crystal; symmetry; functional; bulk modulus [GPa]
Cu4GaMn; P-3m1; r2SCAN; 125
Ga4HgSb4Te; R3m; r2SCAN+rVV10; 53
Mg2N3V; Cmc2_1; r2SCAN; 136
CsAg(NO3)2; C2/m; r2SCAN; 22
disodium calcium diphosphate (Na2CaP2O7); P-1; r2SCAN; 50
Sc4Ru2ZnGa; R-3m; r2SCAN; 120
Cu2PtTi; Cmmm; PBEsol; 186
AgNiPt8; P2/m; PET-OMat-S (machine-learned potential); 215
AsAu2KO4; I222; PBEsol; 30
MgMnO2; R-3m; r2SCAN+U; 163
NbRhSb; F-43m; r2SCAN; 164
Li4Mn11O24; C2/m; r2SCAN+U; 77
AsBiCa4O; I4mm; r2SCAN; 51
SnZnZr6; Pm-3; r2SCAN; 102
Ac2LaN6V2; I4/mmm; r2SCAN; 150
AgCuGa4Ni6; I4/mmm; r2SCAN; 170